DFT results

Sc2HfN3 (Immm, No. 71)
functional: hybrid DFT (HSE06)
unit cell volume (Z = 2): 136.1 Å³
volume per atom: 11.34 Å³

Sr4Cd (Pm-3m, No. 221)
functional: MS2
unit cell volume (Z = 1): 265.7 Å³

Ga4VO8 (C2/m, No. 12)
functional: r2SCAN+U
unit cell volume (26 atoms): 286.0 Å³
volume per atom: 11.00 Å³

Ac3N2Cl3 (Cmcm, No. 63)
functional: r2SCAN+rVV10
unit cell volume: 783.4 Å³
number of formula units Z: 4